Simulation summary

Formula  Space group  Functional  Result
hexagonal W₂MoReS₈  P6̄m2, No. 187  DFT-LDA  unit cell volume 203.3 Å³; number of formula units Z 1
monoclinic Ba₄AuO  P2₁/m, No. 11  r2SCAN meta-GGA  unit cell volume 566.2 Å³; number of formula units Z 2; volume per atom 47.18 Å³